Computed values

crystal & symmetry & case & method & remark & result \\
\hline
zincblende cadmium telluride & - & - & r²SCAN+rVV10 and r²SCAN & - & Fröhlich coupling constant α for electrons 0.293; electron polaron binding energy 6.1 meV; electron-polaron mass m_pol 0.095 m0; hole polaron coupling constant (Froehlich alpha) 0.716; hole-polaron binding energy Eb 15 meV; polaron effective mass mp* (holes) 0.69 m0 \\
C14H11N3S & C2 & - & r²SCAN+rVV10 & - & average atomic basin volume of carbon from Bader analysis 10.7 Å3; average atomic basin volume of hydrogen from Bader analysis 5.9 Å3; average atomic basin volume of nitrogen from Bader analysis 12.8 Å3; average atomic basin volume of sulfur from Bader analysis 29.7 Å3 \\
MnCeH4 & Cmcm & - & HSE06 & - & calculated min. direct gap 2.58 eV \\
InYSi & Cmcm & - & r²SCAN & - & avg. Bader charge (Y) 1.55 e; avg. Bader charge (In) -0.37 e; avg. Bader charge (Si) -1.18 e \\
AuLaO2 & R-3m & - & HSE06 & - & calculated min. direct gap 3.82 eV \\
PaRbI6 & C2/m & - & r²SCAN+rVV10 shifted to the HSE06 gap & - & calculated absorption onset relative to the band gap 0.17 eV; direct-transition absorption onset at α = 10 × 10⁴ cm⁻¹ 2.94 eV; linear absorption coefficient (direct transitions, 589 nm) 0.00 per μm; limiting efficiency of a 0.5-micrometre-thick solar cell based on the direct absorption spectrum 11.2 % \\
LaNiIn & P-62m & (10-10) surface, 19.2 Å film & PBEsol & - & specific surface energy 1.2 J/m2 \\
BiTaO4 & Cmc21 & - & PBEsol & - & minimum optical phonon frequency ω_min at the Γ point (imaginary modes negative) 24.85 1/cm; relative permittivity εr (electronic contribution, averaged over directions) 6.108; static refractive index n(0) averaged over directions 2.471 \\
K2NaCaCl5 & Cmc21 & - & r²SCAN+rVV10 & - & zz component of the Na electric-field-gradient tensor in its principal axis system -1.08 ×10²¹ V/m²; EFG asymmetry (Na) 0.88; magnitude of e²qQ/h at the Na site 2.73 MHz; highest NQR transition frequency for Na 1.53 MHz; zz component of the Ca electric-field-gradient tensor in its principal axis system 1.55 ×10²¹ V/m²; EFG asymmetry (Ca) 0.74 \\
Sr3BO3P & P63/mmc & hole carriers & HSE06 + SOC & - & Seebeck coefficient at 300 K and a carrier concentration of 1e+18 cm⁻³ 691 μV K⁻¹; Seebeck coefficient at 300 K and a carrier concentration of 1e+19 cm⁻³ 492 μV K⁻¹; Seebeck coefficient at 300 K and a carrier concentration of 1e+20 cm⁻³ 293 μV K⁻¹; Seebeck coefficient at 300 K and a carrier concentration of 1e+21 cm⁻³ 94 μV K⁻¹ \\
HfO2 & Pca21 & Ti on Hf's site next to a vacancy of Hf & HSE06 & Ti_Hf–v_Hf(-4) may not be converged; Ti_Hf–v_Hf can rearrange into a lower defect; v_Hf(-4) may not be converged; v_Hf can rearrange into a lower defect & binding energy (positive = bound) for (Ti_{Hf}–V_{Hf})′′′′ formed from Ti_{Hf}× + V_{Hf}′′′′ 0.55 eV \\
jarandolite (CaB3O7H3) & - & - & r²SCAN & - & DOS effective mass md* of the conduction band 0.62 m0; electron effective density of states (Nc) at 300 K 1.2e+19 cm⁻³; ΔE to next CB 0.99 eV; hole eff. mass 9.5 m0; valence band DOS mass 8.3 m0; hole effective density of states (Nv) at 300 K 6e+20 cm⁻³ \\
ordered KI0.25Cl0.75 & Cmmm & - & r²SCAN + SOC & - & energy separation of the spin-split valence bands 0.00 meV; valence-band linear Rashba/Dresselhaus spin-splitting coefficient 0.00 eV Å; spin-orbit-induced spin splitting in the conduction band 0.00 meV; CB spin-splitting coefficient α 0.00 eV Å \\
IrNi2Ba & R-3m & - & r²SCAN & - & zz component of the Ba electric-field-gradient tensor in its principal axis system -19.5 ×10²¹ V/m²; EFG asymmetry (Ba) 0.00; magnitude of e²qQ/h at the Ba site 111 MHz; highest NQR transition frequency for Ba 55.6 MHz; EFG asymmetry (Ni) 0.00 \\
AlFeMn2C & P4/mmm & - & r²SCAN & - & partial DOS of Mn 3d states at EF per eV and Mn atom 0.39; partial DOS of Fe 3d states at EF per eV and Fe atom 0.38; partial DOS of Al 3p states at EF per eV and Al atom 0.13; partial DOS of C 2p states at EF per eV and C atom 0.13 \\
Zr4RhCu & P4/mmm & - & r²SCAN & - & interstitial electron count per f.u. 0.36 \\
NdCu2Al & P63/mmc & - & r²SCAN & - & incompressibility 80 GPa \\
Pt3PdCa2As4 & P-4m2 & - & r²SCAN & - & ε1 at 633 nm -7.4; ε2 at 633 nm 9.9 \\
RhNi2Co3 & Fddd & - & r²SCAN & - & E_form 0.0 eV per atom \\
Ho5PS4 & I4/m & - & Meep, on r²SCAN & - & 365 nm extinction ratio as a wire-grid polarizer 6.2 dB; wire-grid polarizer transmittance at 365 nm 76 % \\
Zn15Au & P-6m2 & - & r²SCAN & - & partial DOS of Au 5d states at EF per eV and Au atom 0.033; partial DOS of Zn 3d states at EF per eV and Zn atom 0.004 \\
BaO2H2(001) on rhombohedral GeTe(11-20) & - & - & r²SCAN+rVV10 & - & work of separation W_sep 0.47 J/m2; shortest film–substrate distance 1.75 Å; interface dipole potential step ΔV -1.12 eV \\
SnSc & Cmcm & wavelength: 633, thickness: 10 & r²SCAN, for the best-conducting or the mean polarisation & above a zero of ε1 at 1.23 eV that is too damped to count & lowest plasmon energy for the most conductive or the average polarisation 14.33 eV \\
ordered In0.5Al0.5P & I-42d & (001) biaxial strain, ε = +3% & PBEsol & - & minimum optical phonon frequency ω_min at the Γ point (imaginary modes negative) 81.84 1/cm \\